Computed values

compound & method & remark & vibrational entropy at 300 K [k_B per atom] & zero-point energy [meV atom⁻¹] \\
\hline
amorphous zinc tin oxide (Zn$_{0.65}$Sn$_{0.35}$O$_{1.35}$) & r2SCAN+rVV10 & a learned potential made the glass & 2.66 & 62.0 \\
a-In-Sn-O (cation ratio In:Sn = 91:9) & r2SCAN+rVV10 & a learned potential made the glass & 2.68 & 60.5 \\